First-principles data

* HfRh5Zn2 (space group I4/mmm, #139): DFT-r2SCAN 5d-projected electron count per Hf site in the occupied bands 2.8, occupied Hf 5d band centre relative to EF -2.92 eV, 4d-projected electron count per Rh site in the occupied bands 8.4, occupied Rh 4d band centre relative to EF -2.47 eV, 3d-projected electron count per Zn site in the occupied bands 10, occupied Zn 3d band centre relative to EF -7.01 eV